Computed values

MACE-MPA-0 (machine-learned potential) predicts that Nb$_4$FeSi (No. 124) has a cell volume V of 195.4 Å³ and a number of formula units Z of 2. PET-OMat-S (machine-learned potential) gives PbGeTi$_2$O$_6$ (No. 107) a cell volume V (20 atoms) of 280.9 Å³. LDA predicts that cubic BaCrO$_3$ (remark: not the ground state) has a cell volume V of 56.71 Å³, a number of formula units Z of 1 and a volume per atom of 11.34 Å³. GGA-PBEsol gives Ruddlesden–Popper Ba$_3$Sn$_2$O$_7$ a cell volume V of 367.1 Å³, a number of atoms in the cell of 24 and a volume per atom of 15.30 Å³. HSE06 gives NbTa4Mo4 (Imm2) a cell volume V of 300.7 Å³ and a number of formula units Z of 2. GGA-PBE predicts that MgCdZn4O6 (Cm) has a cell volume V of 313.1 Å³ and a number of atoms in the cell of 24. GGA-PBE gives Na$_2$OsSe$_4$ (No. 189) a cell volume V (21 atoms) of 467.3 Å³ and a volume per atom of 22.25 Å³. r2SCAN+rVV10 predicts that SnP2S6 (Fdd2) has a cell volume V of 1850 Å³ and a number of atoms in the cell of 72.